Calculated properties

Sc$_{9}$Rb$_{2}$Te$_{12}$ (P$\bar{3}$1m, no. 162) by DFT (r2SCAN) => total magnetic moment per formula unit 0.00 μB
MoTi$_{15}$Pb$_{8}$O$_{40}$ (Cm, no. 8) by r²SCANh => total magnetic moment per formula unit 0.00 μB
FeNd2O4 (I4/mmm) by PBEsol+U (remark: another spin order may be lower) => magnetic moment per formula unit 9.04 μB
wurtzite-stannite copper cadmium germanium sulfide (Pmn2$_{1}$, no. 31) by DFT (r2SCAN) => total magnetic moment 0.00 μB/formula unit
RuTiSr$_{2}$O$_{6}$ (P4/mmm, no. 123) by DFT (r2SCAN) (remark: other calculations of this phase find no net moment) => net magnetic moment 2.02 μB/formula unit
PdTe$_{4}$ (P4/mmm, no. 123) by r²SCAN+rVV10 => magnetic moment per formula unit 0.00 μB
GaTe (I4/mcm) by r²SCAN+rVV10 => M$_{tot}$ 0.00 μB per formula unit
Ga$_{2}$NiIr$_{2}$CrTi$_{2}$ (P$\bar{4}$m2, no. 115) by DFT (LDA) => magnetic moment per formula unit 0.85 μB
Au$_{5}$Fe$_{2}$As$_{3}$ (Cmc2$_{1}$, no. 36) by r²SCAN+rVV10 => magnetic moment 0.00 μB/formula unit
NaMgCrCl6 (P-31c) by r²SCAN+U => total spin moment 3.00 μB per formula unit
AuCuPdTi (I$\bar{4}$m2, no. 119) by WC => total magnetic moment 0.28 μB per formula unit
manganese ditelluride (MnTe$_{2}$) (P$\bar{3}$m1, no. 164) by DFT (LDA) => total magnetic moment 2.25 μB/formula unit
GaPtCa$_{4}$ (C2/c, no. 15) by DFT (r2SCAN) => magnetic moment 0.26 μB/formula unit
Pd$_{3}$CoGe$_{2}$ (Amm2, no. 38) by WC (remark: another spin order may be lower) => magnetic moment 1.54 μB per formula unit
ScVO(PO4) (C2/c) by r²SCAN+U => total magnetic moment per formula unit 0.00 μB
CoMg$_{5}$O$_{6}$ (C2/m, no. 12) by r²SCAN+U => net moment per formula unit 0.00 μB
NiScB$_{4}$ (Pbam, no. 55) by DFT-PBE => total magnetic moment per formula unit 0.00 μB
Ar$_{2}$P$_{2}$S$_{5}$ (I$\bar{4}$, no. 82) by r²SCAN+rVV10 => total spin moment per formula unit 0.00 μB
ScMnGe (P4/nmm) by vdW-DF2 (remark: other calculations of this phase find no net moment) => magnetic moment per formula unit 2.11 μB
TiNbMn4 (F-43m) by r²SCAN+rVV10 (remark: doubtful; another spin order may be lower) => total spin moment per formula unit 5.45 μB
Ti4FeRu3 (Pmmm) by DFT (r2SCAN) => magnetic moment 0.00 μB/formula unit
Nb$_{8}$TaO (Fmmm, no. 69) by DFT (r2SCAN) => magnetic moment 0.00 μB per formula unit
calcium hexafluorozirconate (CaZrF$_{6}$) (P4$_{2}$/m, no. 84) by DFT (r2SCAN) => magnetic moment 0.00 μB per formula unit
CoPtFeMn (Pmmm, no. 47) by DFT-PBE => magnetic moment per formula unit 0.00 μB